* Ni5CoFe6 (P2/m): DFT (PBEsol) theoretical band gap 0.00 eV
* GaMnYO5 (Pbam), absolute temperature 600 K: r²SCAN+U frequency below which heat is carried in 100 nm grains (50%) 89 cm-1, frequency below which heat is carried in 100 nm grains (90%) 286 cm-1
* Zn5Pd6Zr (Cmmm): r2SCAN meta-GGA reflectance (450 nm) 54 %, reflectance (550 nm) 55 %, reflectance (633 nm) 58 %, reflectance (650 nm) 57 %
* Zn5Cu3 (Cmmm): r2SCAN meta-GGA permittivity at 633 nm (ε1) -1.3, permittivity at 633 nm (ε2) 6.1